- Sc6As2PTe3 [C2/m, No. 12]: r2SCAN meta-GGA states at the Fermi level 0.42 per eV per atom
- B2 CoAl: r2SCAN meta-GGA states at the Fermi level 0.18 per eV per atom
- MgInAl2 [P4mm]: r2SCAN meta-GGA states at the Fermi level 0.39 per eV per atom
- HfWMn [Imma, No. 74]: r2SCAN meta-GGA states at the Fermi level 0.45 per eV per atom
- Pt2AuB2 [I4/mmm, No. 139]: r2SCAN meta-GGA states at the Fermi level 0.22 per eV per atom
- Mg3PdPt [Cmcm, No. 63]: r2SCAN meta-GGA states at the Fermi level 0.31 per eV per atom
- Nb2PTe2 [R-3m]: r²SCAN+rVV10 states at the Fermi level 0.41 per eV per atom
- RuRhGaSn [F-43m, No. 216]: r2SCAN meta-GGA states at the Fermi level 0.36 per eV per atom
- Zr2Mo3Ir [P63/mmc, No. 194]: r2SCAN meta-GGA states at the Fermi level 0.84 per eV per atom
- Ca2Au4Al3Sn [P-4m2]: r2SCAN meta-GGA states at the Fermi level 0.38 per eV per atom
- CrCoNi6 [Amm2, No. 38]: r2SCAN meta-GGA states at the Fermi level 1.00 per eV per atom
- Li3CaZn8 [P3m1, No. 156]: r2SCAN meta-GGA states at the Fermi level 0.33 per eV per atom
- Fe4Zn [I4/m, No. 87]: r2SCAN meta-GGA states at the Fermi level 0.57 per eV per atom
- SrInSi [C2/m]: r2SCAN meta-GGA states at the Fermi level 0.34 per eV per atom
- Ta10Ge6B [P-31m, No. 162]: r2SCAN meta-GGA states at the Fermi level 0.37 per eV per atom
- V4CoIr3 [I4/mmm]: r2SCAN meta-GGA states at the Fermi level 0.80 per eV per atom